Computed values

r²SCAN predicts that Pu3Ir4P4 (space group Immm) has a states at Fermi level with spin-orbit coupling of 0.82 per eV per atom.

r²SCAN predicts that NaSm3GeS7 (space group P63) has a highest phonon frequency of 438 cm-1, a highest longitudinal phonon frequency at gamma of 438 cm-1, a mean phonon frequency of 203 cm-1, a Debye temperature of the mean phonon frequency of 389 K, a widest phonon gap of 54 cm-1 and a zero point energy of 37.7 meV/atom.

GGA-PBEsol gives TaNb5N6 (space group R32) a bulk modulus of 342 GPa.

AM05 gives Zr6GeSb2 (space group P-62c) (remark: doubtful: it includes the strain energy of another functional's geometry) an energy relative to the P-62m order with 50% unlike pairs of 80.63 meV/atom.

r²SCAN gives CuMgAuO2 (space group Pmm2) an energy of formation of -1.45 eV/atom.

N12-SX gives Be2Ge2PSbAs2 (space group P1) (P1 chemical order, 58% hetero-pairs) (remark: doubtful: it includes the strain energy of another functional's geometry) an energy relative to the C2 order of 29.15 meV/atom.

GGA-PBEsol gives MoZnAl2 (space group I4/mmm) a density of states within about 0.2 eV of the Fermi level of 0.095 states/eV per atom, a shear modulus (Hill average) of 110.1 GPa, a Young's modulus (Hill average) of 266.3 GPa, an elastic constant C11 of 262.1 GPa, an elastic constant C12 of 143.0 GPa and an elastic constant C13 of 59.14 GPa.

r²SCAN predicts that K2Sn2Si2O7 (space group P-3m1) has a rms displacement at 298 K (K, c) of 0.121 Å, a rms displacement at 298 K (K, perpendicular to c) of 0.123 Å, a rms displacement at 298 K (Sn, c) of 0.086 Å, a rms displacement at 298 K (Sn, perpendicular to c) of 0.089 Å, a rms displacement at 298 K (Si, c) of 0.088 Å and a rms displacement at 298 K (Si, perpendicular to c) of 0.073 Å.

r2SCAN+U predicts that SrCoRhO6 (space group P1) has an electron density of states mass of 20 m_e, an effective density of conduction states at 300 K of 2.2e+21 per cm³, a distance to the next conduction band of its spin of 0.11 eV, a hole mass of 6.0 m_e, a hole density of states mass of 6.7 m_e and an effective density of valence states at 300 K of 4.3e+20 per cm³.

r²SCAN predicts that Mg8Zn2Al (space group Immm) has an electrons per atom (filled shells, Zn 3d) of 10, a band centre from the Fermi level (filled shells, Zn 3d) of -7.57 eV, an electrons per atom (filled shells, Al 3p) of 3.8 and a band centre from the Fermi level (filled shells, Al 3p) of -2.56 eV.

r2SCAN+rVV10 predicts that KAuI3 (space group P21/c) has an energy of formation of -0.73 eV/atom.

r2SCAN+rVV10 gives SrGaAlSe4 (space group P4/nbm) a bulk modulus of 36 GPa.

HSE predicts that V_Mo in α-Bi2Mo3O12 (4e site (0.26, 0.13, 0.8)) has a transition level above valence band (-1/-2) of 1.36 eV, a transition level below conduction band (-1/-2) of 2.32 eV, a transition level above valence band (-2/-6) of 2.67 eV and a transition level below conduction band (-2/-6) of 1.01 eV.

r²SCAN predicts that Sc2MnZn3 (space group P63/mmc) has an elastic constant (C11) of 162 GPa, an elastic constant (C12) of 47.8 GPa, an elastic constant (C13) of 46.7 GPa, an elastic constant (C33) of 172 GPa and an elastic constant (C44) of 49.6 GPa.

r²SCAN predicts that ErTmO2S (space group P3m1) has a volume of 15.7 Å³/atom.

r2SCAN+U predicts that Cs2KFeF6 (space group Fm-3m) has a bulk modulus of 40 GPa.

r²SCAN predicts that Ca2PtGe3 (space group P6/mmm) has a plasma energy (a) of 3.0 eV and a plasma energy (c) of 3.9 eV.

r²SCAN gives Fe4Co3 (space group R-3m) a net moment of 2.37 μB/atom.

r2SCAN+rVV10 gives ordered Ba0.5Ca0.5Br2 (space group P2/c) a hole mass (at 2° from c) of 1.7 m_e and a hole mass (at 2° from the normal to the bc plane) of 5.8 m_e.

r2SCAN+U predicts that Na2NiZr(P2O7)2 (space group P1) has a distance to the next valence band of its spin of 0.06 eV.

r2SCAN+U gives NaTi4O8 (space group P-1) a hole mass (at 6° from b) of 3.7 m_e and a hole mass (at 5° from c) of 7.4 m_e.

optB86b-vdW gives Co4CuSn5 (space group P4/mmm) a density of states within about 0.2 eV of the Fermi level of 0.791 states/eV per atom, a spin polarisation near the Fermi level of -47.90 % and a largest spin moment on one atom of 0.625 μB.

r²SCAN predicts that Y4SeS3 (space group Cmmm) has a theoretical band gap of 0.00 eV.

r2SCAN+rVV10 predicts that C7H13N3O3 (space group P-1) has an electrons per atom (filled shells, C 2p) of 2.6, a band centre from the valence band top (filled shells, C 2p) of -5.21 eV, an electrons per atom (filled shells, H 1s) of 0.6, a band centre from the valence band top (filled shells, H 1s) of -5.50 eV, an electrons per atom (filled shells, O 2p) of 4.8 and a band centre from the valence band top (filled shells, O 2p) of -3.08 eV.